Calculated properties

Task: estimate the r2SCAN+rVV10 result for Pbcn FeAl3Si2(001) on I-43d Y2C3(100).
Answer: work per unit area to separate the interface into two free surfaces 2.27 J/m^2, minimum interfacial distance 2.08 Å and Φ(FeAl3Si2) − Φ(Y2C3) 1.79 eV

Q: What does r²SCAN give for beta-ditantalum hydride?
A: The net magnetization is 0.0 Bohr magnetons per atom.

Task: estimate the r²SCAN result for HoHTe (P-6m2).
Answer: principal EFG component V_zz at the H site -0.38 ×10²¹ V/m², H quadrupolar asymmetry parameter η_Q 0.00, H quadrupolar coupling magnitude 0.026 MHz, max. NQR freq. (H) 0.020 MHz, principal EFG component V_zz at the Te site 8.92 ×10²¹ V/m² and Te quadrupolar asymmetry parameter η_Q 0.00

Q: What does r2SCAN+rVV10 give for amorphous N52Si48 at 2.539 g/cm³ (remark: a learned potential made the glass; this method failed its lab check; its conductivities tend to be low)?
A: The κ_AF(100 K) is 0.426 W/mK, the κ_AF(150 K) is 0.667 W/mK, the κ_AF(200 K) is 0.845 W/mK, the κ_AF(250 K) is 0.974 W/mK, the κ_AF(400 K) is 1.19 W/mK and the κ_AF(500 K) is 1.26 W/mK.

Q: What does r²SCAN give for Ba2Y3Sn4 (P21/c, #14)?
A: The calculated energy gap is 0.0 eV.

Task: estimate the LAK result for Pt2B (P63/mmc, #194).
Answer: volume 13 Å³/atom

Task: estimate the PBEsol result for Pb replacing In (PbIn) (site 1 of 2) in Mg12AuIn3 (P4/mmm, #123) (1 out of 6).
Answer: substitution energy E_sub 0.1 eV

Task: estimate the r²SCAN result for MgZrIn (P4/nmm, #129).
Answer: density ρ 5.634 g/cc, average nearest-neighbor distance 3.114 Å, lattice parameter a 3.114 Å, c-axis length 14.00 Å and mean distance d_avg of the 12 nearest atoms from the In site 3.178 Å

Q: What does r²SCAN give for Hf2IrCu (P21/m, #11)?
A: The shortest Hf–Ir distance is 2.70 Å and the shortest Hf–Cu distance is 2.73 Å.

Q: What does HSE06 give for Mg11Ga18S36 (P1)?
A: The calculated direct gap E_g^dir is 3.66 eV, the calculated fundamental gap including spin–orbit effects is 3.63 eV and the density ρ is 2.90 g/cc.

Q: What does r²SCAN give for GeSiON2 (Cm)?
A: The Froehlich coupling parameter of the electron polaron is 1.08, the conduction-band polaron binding energy is 106 meV, the electron polaron effective mass is 0.55 m₀, the Fröhlich electron-phonon coupling parameter for holes is 3.08, the hole polaron binding energy is 309 meV and the polaronic hole mass is 6.5 m₀.

Q: What does r²SCAN give for Pr3Pt4 (R-3)?
A: The Fermi-level density of states g(E_F) in the presence of SOC is 0.47 per eV per atom.

Task: estimate the HSE06 result for La on Zr's site next to N on O's site in monoclinic ZrO2 (P21/c).
Answer: metastable E(3+/2+) - E_VBM 1.75 eV, metastable E_CBM - E(3+/2+) 3.45 eV, metastable E(2+/+) - E_VBM 1.49 eV, metastable E_CBM - E(2+/+) 3.72 eV, metastable E(0/-) - E_VBM 2.52 eV and metastable E_CBM - E(0/-) 2.68 eV

Task: estimate the r2SCANh result for half-Heusler ScRhTe.
Answer: calculated direct gap E_g^dir 1.28 eV, density ρ 7.46 g/cc and energy above the convex hull of competing phases -111 meV per atom

Q: What does r²SCAN give for Ti3CN2 (Immm, #71)?
A: The reflection dip wavelength λ_dip is 580 nm and the reflectivity at the bottom of the spectral dip is 24 %.

Task: estimate the SevenNet-0 (machine-learned potential) result for Ir2PdSi2 (P4/mbm, #127).
Answer: volume 14 Å³/atom

Task: estimate the r2SCAN + SOC result for Cs2RuBr6 (Fm-3m, #225).
Answer: Ru orbital moment for magnetization along [1 0.14 −1] 0.155 Bohr magnetons, Br orbital moment for magnetization along [1 0.14 −1] 0.008 Bohr magnetons, Ru orbital moment for magnetization along [−0.07 1 0.07] 0.179 Bohr magnetons and Br orbital moment for magnetization along [−0.07 1 0.07] 0.007 Bohr magnetons

Task: estimate the r²SCAN result for YMnFeSi2 (F222) (at 3 GPa).
Answer: calculated energy gap 0.0 eV

Task: estimate the r2SCAN+rVV10 with HSE06 band edges result for an Al2O3(01-12) (R-3c)/SrSb2O6(10-11) (P-31m) junction.
Answer: valence band step from SrSb2O6 to Al2O3 0.445 eV and conduction band step from SrSb2O6 to Al2O3 3.79 eV

Q: What does r²SCAN give for Sc2MgTiN (P4/mmm, #123)?
A: The K_0 is 111 GPa.

Task: estimate the r²SCAN result for La4NiIn3 (Pmm2, #25).
Answer: minimum optical phonon frequency ω_min at the Γ point (imaginary modes negative) -30.67 1/cm

Q: What does HSE06 + SOC give for electrons in NaGe2N3 (Cmc21, #36)?
A: The Seebeck coefficient at 900 K and a carrier concentration of 1e+18 cm⁻³ is -476 μV K⁻¹, the Seebeck coefficient at 900 K and a carrier concentration of 1e+19 cm⁻³ is -281 μV K⁻¹ and the Seebeck coefficient at 900 K and a carrier concentration of 1e+20 cm⁻³ is -113 μV K⁻¹.

Q: What does r2SCAN with HSE06 band edges give for C replacing O (CO) in NaTa3O8 (Ibam, #72) (Wyckoff site 16k, x = 0.19, y = 0.36, z = 0.3) (remark: further charges may be stable)?
A: The spectral width of the emission at T = 300 K (h⁺ capture, initial q = +2) is 0.73 eV.

Q: What does optPBE-vdW give for Ni2PdZn3 (P4/mmm, #123) (fixed Rh2PdZn3 cell)?
A: The calculated energy gap is 0.0 eV.